Calculated properties

KLuO$_{2}$ (P6$_{3}$/mmc, no. 194)
functional: PBE0
unit cell volume (8 atoms): 122.9 Å³

tetragonal lanthanum dicarbide (I4/mmm, no. 139)
functional: rev-vdW-DF2
unit cell volume: 100.9 Å³
number of atoms in the cell: 6

ZrWS3Te (P3m1)
functional: PBE+D3(BJ)
unit cell volume (Z = 1): 122.7 Å³

La5TlSe4 (I4/m)
functional: GGA-PBEsol
unit cell volume (20 atoms): 571.6 Å³
volume per atom: 28.58 Å³

CuCo2O4 (Fd-3m)
functional: GGA-PBE
unit cell volume: 536.2 Å³
number of formula units Z: 8

Ag$_{2}$PbBeS$_{4}$ (I-4, no. 82)
functional: r²SCAN+rVV10
unit cell volume: 345.4 Å³
number of formula units Z: 2

CaNi (Cmcm, no. 63)
functional: r²SCAN
unit cell volume: 174.7 Å³
number of atoms in the cell: 8
volume per atom: 21.84 Å³

ScSeTe (P-1, no. 2)
functional: SevenNet-l3i5 (machine-learned potential)
unit cell volume (Z = 2): 160.7 Å³

CaAg$_{10}$Zn$_{2}$ (Fmmm, no. 69)
functional: r²SCAN
unit cell volume: 947.4 Å³
number of formula units Z: 4

InGa28Al3O48 (P1)
functional: r²SCANh
unit cell volume: 831.2 Å³
number of atoms in the cell: 80

ordered Sc$_{0.5}$Al$_{0.5}$N (P-3m1, no. 164)
functional: MACE-MPA-0 (machine-learned potential)
unit cell volume (12 atoms): 119.9 Å³
volume per atom: 9.992 Å³

Rb3K2AgBiSb (R3m)
functional: revPBE0
unit cell volume (hexagonal axes): 1024 Å³
number of atoms in the cell: 24

RaBaPt (F-43m, no. 216)
functional: r²SCAN+rVV10
unit cell volume: 459.1 Å³
number of atoms in the cell: 12

ordered BeBr$_{0.5}$Cl$_{1.5}$ (Cm, no. 8)
functional: PET-OMAD-S+D3(BJ) (machine-learned potential)
unit cell volume (12 atoms): 261.7 Å³

zinc blende aluminum antimonide
functional: r²SCAN0
unit cell volume (8 atoms): 232.2 Å³

CsCuO (Cmcm, no. 63)
functional: GGA-PBE
unit cell volume (Z = 4): 328.6 Å³

MoSn$_{2}$O$_{6}$ (P4$_{2}$/mnm, no. 136)
functional: r²SCAN
unit cell volume (18 atoms): 215.6 Å³
volume per atom: 11.98 Å³

K4ZnP2 (R-3m)
functional: revPBE
unit cell volume (hexagonal axes, Z = 3): 746.5 Å³
volume per atom: 35.55 Å³

copper gallium oxide (CuGaO$_{2}$) (Pm, no. 6)
functional: GGA-PBEsol
unit cell volume: 184.5 Å³
number of formula units Z: 4

NaLi2Rh3S6 (R-3)
functional: MACE-MPA-0+D3(BJ) (machine-learned potential)
unit cell volume (hexagonal axes, Z = 3): 577.7 Å³

ZrCuSiAs (P4/nmm, no. 129)
functional: GGA-PBEsol
unit cell volume (Z = 2): 126.1 Å³
volume per atom: 15.76 Å³

Tb$_{3}$Al$_{2}$ (P4$_{2}$/mnm, no. 136)
functional: r²SCAN
unit cell volume: 520.6 Å³
number of atoms in the cell: 20

hcp ruthenium
functional: LDA
unit cell volume (2 atoms): 26.01 Å³

Li(C$_{2}$H$_{3}$N)(BF$_{4}$) (P2$_{1}$/c, no. 14)
functional: r²SCAN
unit cell volume: 553.9 Å³
number of formula units Z: 4